Calculated properties

[r²SCAN+rVV10] Mg2Al2S5 (P-3m1, no. 164) (remark: without LO-TO splitting): highest zone-center phonon frequency = 595 cm-1
[DFT-r2SCAN] Ag3RhF6 (P2_1/c, no. 14): mean Bader basin volume (Ag) = 18.2 Å³, mean Bader basin volume (Rh) = 11.7 Å³, mean Bader basin volume (F) = 12.3 Å³
[DFT-r2SCAN] SrFeAl9 (P6_3/mmc, no. 194): colour CIELAB (L*) = 83, colour CIELAB (a*) = 2, colour CIELAB (b*) = -3, colour CIELAB (C*) = 3
[r²SCAN+U shifted to the HSE06 gap] CdCoSnO4 (Imma, no. 74): refractive index at 589 nm (along a) = 2.04, refractive index at 589 nm (along b) = 2.10, refractive index at 589 nm (along c) = 2.07
[r²SCAN+rVV10] BaS(100) with a Ti2InN(10-10) overlayer (remark: this method failed a lab check: work of separation): work of separation = 0.432 J/m²
[HSEsol] Zr2AlSi2 (Immm, no. 71): calculated band gap = 0.00 eV
[DFT-HSE06] La4Ag3Zn (P4/mmm, no. 123), at 8 gigapascals: density of states within about 0.2 eV of the Fermi level = 0.709 states/eV per atom
[r²SCAN+U+rVV10] LiMnInI4 (P21/m): quadrupole coupling size (Mn) = 21.3 MHz, highest NQR line (Mn) = 6.39 MHz, field gradient Vzz (In) = -2.91 ×10²¹ V/m², field gradient's asymmetry (In) = 0.28, quadrupole coupling size (In) = 54.2 MHz, highest NQR line (In) = 8.98 MHz